Computed values

- HfPt3B (space group Pm-3m): AM05 wavenumber of the lowest-lying optical phonon at the Brillouin zone centre (negative if imaginary) -112.5 1/cm
- Mn3N (space group P6_322): PBEsol (remark: not the ground state) wavenumber of the lowest-lying optical phonon at the Brillouin zone centre (negative if imaginary) 152.9 1/cm
- MgLaPtGe2 (space group I-4m2): PET-OMat-S (machine-learned potential) wavenumber of the lowest-lying optical phonon at the Brillouin zone centre (negative if imaginary) 64.14 1/cm
- InAl4P2As3 (space group I-4m2): PBEsol wavenumber of the lowest-lying optical phonon at the Brillouin zone centre (negative if imaginary) 52.73 1/cm
- Ca2Au2AsP (space group P3m1): PBEsol wavenumber of the lowest-lying optical phonon at the Brillouin zone centre (negative if imaginary) 21.75 1/cm
- Ta3Rh5 (space group Amm2): PBEsol wavenumber of the lowest-lying optical phonon at the Brillouin zone centre (negative if imaginary) 69.63 1/cm, electron-phonon coupling parameter 0.781, 300 K electron mean free path 3.129 nm
- BaPtH2 (space group R-3m): PBEsol (remark: doubtful: it relaxed to a cell whose proportions differ from the given one's by over 8%) wavenumber of the lowest-lying optical phonon at the Brillouin zone centre (negative if imaginary) 60.59 1/cm, average high-frequency dielectric constant 7.255, zero-frequency electronic refractive index (directional average) 2.693
- TaIr3Al2 (space group P4/mmm): SevenNet-0 (machine-learned potential) wavenumber of the lowest-lying optical phonon at the Brillouin zone centre (negative if imaginary) 61.34 1/cm
- BaSrCa2O2Te2 (space group P3m1): r²SCAN+D4 wavenumber of the lowest-lying optical phonon at the Brillouin zone centre (negative if imaginary) 47.82 1/cm, average high-frequency dielectric constant 4.287, zero-frequency electronic refractive index (directional average) 2.070, linear birefringence (e-ray index minus o-ray index) -0.025
- TaNbRu4 (space group P-3m1): PBEsol wavenumber of the lowest-lying optical phonon at the Brillouin zone centre (negative if imaginary) -112.9 1/cm
- BaCuYSe3 (space group P21/m): PET-MAD-S 1.6 (machine-learned potential) wavenumber of the lowest-lying optical phonon at the Brillouin zone centre (negative if imaginary) 44.88 1/cm, orientation-averaged phonon thermal conductivity at 300 K 1.370 W m-1 K-1, average lattice thermal conductivity of the isotopically pure crystal at 300 K 1.378 W m-1 K-1
- Zn3Ga3Te2SeI3 (space group P31m), in the unit cell of Hg3Ga3Te2SeI3: HSE06+D3 wavenumber of the lowest-lying optical phonon at the Brillouin zone centre (negative if imaginary) 44.90 1/cm
- Zr3Cu (space group P4/mmm): HSE06 wavenumber of the lowest-lying optical phonon at the Brillouin zone centre (negative if imaginary) 99.84 1/cm
- IrIn2 (space group C2/m), ε_biax = +3% in the (001) plane: PBEsol wavenumber of the lowest-lying optical phonon at the Brillouin zone centre (negative if imaginary) 87.34 1/cm
- Heusler TiNi2Ga: PET-OMat-S (machine-learned potential) wavenumber of the lowest-lying optical phonon at the Brillouin zone centre (negative if imaginary) 111.7 1/cm
- Sn3Se4Te2 (space group P3m1), at 1 GPa: rVV10 (remark: doubtful: it relaxed to a cell whose proportions differ from the given one's by over 8%) wavenumber of the lowest-lying optical phonon at the Brillouin zone centre (negative if imaginary) 17.08 1/cm
- BiSbAlS4Br (space group Cm), ε_biax = -1.6% in the (001) plane: HSE06+D3(BJ) wavenumber of the lowest-lying optical phonon at the Brillouin zone centre (negative if imaginary) 58.57 1/cm
- YCuMnGe2 (space group I-4m2), +0.75% uniaxial strain along [110]: HSE06 wavenumber of the lowest-lying optical phonon at the Brillouin zone centre (negative if imaginary) 88.64 1/cm
- HfSn2GeO8 (space group Pmmm): PBEsol wavenumber of the lowest-lying optical phonon at the Brillouin zone centre (negative if imaginary) 70.94 1/cm
- GaB3N4 (space group Pm): PET-MAD-S 1.6 (machine-learned potential) wavenumber of the lowest-lying optical phonon at the Brillouin zone centre (negative if imaginary) 202.4 1/cm
- YZr2Al (space group P4/mmm): r2SCAN wavenumber of the lowest-lying optical phonon at the Brillouin zone centre (negative if imaginary) 137.5 1/cm, phonon resistivity ρph perpendicular to c at T = 300 K 60.50 μΩ·cm, phonon resistivity ρph parallel to c at T = 300 K 40.45 μΩ·cm, electron-phonon coupling parameter 0.375, 300 K electron mean free path 5.078 nm
- Sr2Li2CoO2S2 (space group I4/mmm): PBEsol wavenumber of the lowest-lying optical phonon at the Brillouin zone centre (negative if imaginary) 100.2 1/cm
- Sr2PbO4-type Cd2SnO4: CHGNet 0.3.0+D3(BJ) (machine-learned potential) wavenumber of the lowest-lying optical phonon at the Brillouin zone centre (negative if imaginary) 60.02 1/cm
- Sr2SeI2 (space group P-3m1), on the lattice of Sr2TeI2: optB88-vdW wavenumber of the lowest-lying optical phonon at the Brillouin zone centre (negative if imaginary) 42.89 1/cm
- MoMnFeAl (space group P4mm), +3.6% biaxial strain in the (100) plane: HSE06 wavenumber of the lowest-lying optical phonon at the Brillouin zone centre (negative if imaginary) 160.4 1/cm
- InGa3P4 (space group Pm): r2SCAN wavenumber of the lowest-lying optical phonon at the Brillouin zone centre (negative if imaginary) 62.04 1/cm
- ordered Sn1.5Si1.5C (space group P3m1): PBEsol wavenumber of the lowest-lying optical phonon at the Brillouin zone centre (negative if imaginary) -32.73 1/cm
- GaAs, +3.6% axial strain along [111] at fixed cross-section: Tersoff (force field) wavenumber of the lowest-lying optical phonon at the Brillouin zone centre (negative if imaginary) 330.0 1/cm
- Ni2Cu2Al3 (space group R3m): PBEsol wavenumber of the lowest-lying optical phonon at the Brillouin zone centre (negative if imaginary) 66.70 1/cm
- Mg5Pd (space group P-62m): PBEsol wavenumber of the lowest-lying optical phonon at the Brillouin zone centre (negative if imaginary) 88.94 1/cm
- CaAlF6 (space group Fm-3m): HSEsol wavenumber of the lowest-lying optical phonon at the Brillouin zone centre (negative if imaginary) 51.03 1/cm
- CsRbNa2BrCl3 (space group Cm): PET-MAD-S 1.6 (machine-learned potential) wavenumber of the lowest-lying optical phonon at the Brillouin zone centre (negative if imaginary) 48.45 1/cm